compound	space group	method	remark	formation energy [eV per atom]
CaGa2Se2Te2	Cccm	HSE	-	-0.96
VPd<sub>6</sub>Ag<sub>5</sub>	Cmmm, No. 65	r²SCAN	-	-0.10
Ru<sub>3</sub>NbN<sub>4</sub>	Pm-3m, No. 221	DFT-LDA	doubtful	-0.01
Mg<sub>5</sub>S<sub>4</sub>Se	R3m, No. 160	PBEsol+D3	-	-1.45